Calculated properties

r²SCAN predicts that Ca3GaAs3 (Pnma) has an elastic constant C11 of 82.5 GPa, an elastic constant C12 of 32.3 GPa, an elastic constant C13 of 29.1 GPa, an elastic constant C22 of 111 GPa, an elastic constant C23 of 27.3 GPa and an elastic constant C33 of 80.6 GPa.
r²SCAN predicts that Cs1 F2 Li1 (C2/c, No. 15) has a Li quadrupolar coupling magnitude of 0.099 MHz and a highest zero-field quadrupole resonance frequency of the Li nuclei of 0.050 MHz.
GAM gives Y_{Ca} (6-fold site) in Ca3 Cu2 (P4/mbm, No. 127) (1/18 substitution) (remark: doubtful: it includes the strain energy of another functional's geometry) a ΔE_sub of -0.03 eV.
r²SCAN gives Ca3 Pd2 Sb2 (Pbcm, No. 57) a NN Pd–Sb separation of 2.69 Å, a NN Ca–Pd separation of 2.97 Å and a NN Ca–Sb separation of 3.16 Å.
MACE-MPA-0 (machine-learned potential) gives In2 S3 Se3 Zr2 (Pm, No. 6) a lowest zone-center optical phonon frequency (negative if imaginary) of 28.42 cm^-1.
r2SCAN+rVV10 gives Se2 Te4 W3 (P3m1, No. 156) a crystallographic density Dx of 9.14 g/cm3.
r²SCAN gives YZnGe (P63/mmc) a formation energy from the elements of -0.74 eV per atom.
PBEsol gives Hf1 O6 Sc2 Sr1 (R3, No. 146) a lowest zone-center optical phonon frequency (negative if imaginary) of 113.7 cm^-1, a relative permittivity εr (electronic contribution, averaged over directions) of 4.499, an isotropically averaged refractive index n(λ → ∞) of 2.121 and a birefringence (ne − no) of -0.067.
r²SCAN gives Ag3 Ba1 Ge1 (I4mm, No. 107) an elastic constant C11 of 105 GPa, an elastic constant C12 of 21.1 GPa, an elastic constant C13 of 46.6 GPa, an elastic constant C33 of 83.7 GPa, an elastic constant C44 of 16.6 GPa and an elastic constant C66 of 6.9 GPa.
r2SCAN+rVV10 predicts that Ho1 Se2 Tl1 (R3̄m, No. 166) (300 K) has an a-axis lattice thermal conductivity of a single 100 nm grain of 1.4 W m⁻¹ K⁻¹, an intragrain lattice thermal conductivity along b for a grain size of 100 nm of 1.4 W m⁻¹ K⁻¹ and a κL ∥ c (within one 100 nm grain) of 0.85 W m⁻¹ K⁻¹.
r2SCAN+U+rVV10 predicts that O5 Ta1 V1 (P4/n, No. 85) has a total (electronic + ionic) dielectric constant of 22.6.
r²SCAN gives B4 Ta3 V3 (Amm2, No. 38) an average interband ε₂ between 800 and 2500 nm of 37.
r²SCAN predicts that LaCoHf2N4 (Cmcm) has an average volume per atom of 12.6 Å³ per atom.
PBEsol gives In1 Sn2 Ti6 (P6̄2m, No. 189) a formation energy from the elements of -0.22 eV per atom.
r2SCAN+rVV10 predicts that F5 Os1 (P2₁/c, No. 14) has an Os spin moment magnitude (with SOC) of 1.23 μ_B.
PBEsol gives Eu1 K1 P1 Se4 (P2₁/m, No. 11) a net spin moment of 0.98 μ_B/atom.
LDA gives Ge1 Mo1 W2 (Ama2, No. 40) a density of states N(E) averaged over approximately EF ± 0.2 eV of 0.486 states/eV per atom.
CHGNet 0.3.0+D3(BJ) (machine-learned potential) gives C₂H₄N₄ (P2₁/c, No. 14) (at 1 GPa) (remark: without LO-TO splitting) a top zone-centre optical mode of 3075 cm^-1.
r²SCAN predicts that Au2 Si2 Th1(001) surface (I4/mmm, No. 139) (terminated by half a layer of Au, with Si beneath) has a surface energy γ of 1.11 J m⁻².
r2SCAN+U gives TlNiTeO6 (P42nm) an energy above the hull (EAH) of 120 meV per atom, a crystallographic density Dx of 7.53 g/cm3 and a ΔEf with SOC of -0.940 eV per atom.
r²SCAN gives Al3 Ga1 O8 Zn2 (R3̄m, No. 166) (-1.2% equibiaxial strain in (0001)) a lowest zone-center optical phonon frequency (negative if imaginary) of 188.8 cm^-1, a mean κ_lat (T = 300 K) of 29.87 W m⁻¹ K⁻¹, a κ_lat ⊥ c at room temperature of 29.27 W m⁻¹ K⁻¹, a κph ∥ c at room temperature of 31.07 W m⁻¹ K⁻¹ and a directionally averaged lattice thermal conductivity at room temperature without isotope scattering of 30.65 W m⁻¹ K⁻¹.
r2SCAN with HSE06 band edges predicts that Oᵢ in calcite-type InBO₃ (R3̄c, No. 167) has a zero-phonon line for hole capture in charge state -1 of 2.53 eV, an average vibrational quantum for hole capture by a center of charge -1 of 47 meV, a classical hole capture barrier (q = -1) of 0.13 eV and an emission linewidth at room temperature for hole capture by the -1 charge state of 0.77 eV.
r²SCAN predicts that Ba1 Cu2 Sn1 (R3̄m, No. 166) has an unscreened plasma energy of the conduction electrons of 4.22 eV, a minimum unscreened plasma energy over polarizations of 2.52 eV, an energy of the lowest plasmon mode of 10.42 eV, a localized surface plasmon resonance quality factor −ε1/ε2 at 633 nm of 0.01, a solar absorptance αs (opaque) of 48 % and a luminous transmittance of a 10 nm thick film of 39 %.
r²SCAN predicts that TiRh2Pt5BeSi (I4mm) has an average volume per atom of 14.4 Å³ per atom.